Computed values

Within r²SCAN, Tl₂SrAs₂O₇ (C2) is found to have a ρ of 6.02 g/cm³, an energy relative to competing phases of 18 meV/atom and a cohesive energy of the solid of 4.32 eV atom⁻¹.
Within r²SCAN, CsInSe2 (C2/c) is found to have a ρ of 4.377 g/cm³, a nearest-neighbor distance averaged over all atoms of 2.900 angstrom, a lattice parameter a of 8.299 angstrom, a b lattice parameter of 12.42 angstrom, a unit-cell edge length c of 6.661 angstrom and an interaxial angle β in the conventional cell of 116.3 °.